Simulation summary

Crystal & Space group & Functional & Remark & Result \\
\hline
Sn2OF2 & C2/m & LDA & doubtful: the cell may not be fully relaxed & volume of the conventional unit cell 339.2 Å³; number of formula units Z 4; volume per atom 16.96 Å³ \\
MnPt2Ga & Fm-3m & r²SCAN & - & unit cell volume (Z = 4) 237.0 Å³; volume per atom 14.81 Å³ \\
NaYSe₂ & #166 & r2SCAN+rVV10 & - & unit cell volume (hexagonal axes, 12 atoms) 301.8 Å³; volume per atom 25.15 Å³ \\
BeF₂ & #119 & PBE & - & cell volume (Z = 10) 570.0 Å³ \\
anti-Ruddlesden-Popper Sr₄Sb₂O & #139 & PBEsol & - & unit cell volume 417.3 Å³; number of formula units Z 2; volume per atom 29.81 Å³ \\
Al6N5Sb & R3 & PET-OMAD-S (machine-learned potential) & - & cell volume (hexagonal axes) 457.0 Å³; number of formula units Z 3; volume per atom 12.69 Å³ \\
SrAuSeF & #129 & LDA & - & volume of the conventional unit cell (8 atoms) 148.3 Å³; volume per atom 18.54 Å³ \\
NiMn2Sb2O10 & P42/mnm & r2SCAN+U & - & unit cell volume (Z = 2) 311.1 Å³; volume per atom 10.37 Å³ \\
PbSi₇C₈ & #156 & GFN1-xTB (tight binding) & - & unit cell volume 191.2 Å³; number of atoms in the cell 16 \\
SiGe & P-6m2 & PBEsol & - & unit cell volume 84.98 Å³; number of formula units Z 2 \\
Ga₃AlO₆ & #146 & PBE & - & volume of the conventional unit cell (hexagonal axes) 292.5 Å³; number of formula units Z 3 \\
Mg2HgZnO4 & Amm2 & PBE & - & volume of the unit cell (16 atoms) 227.5 Å³ \\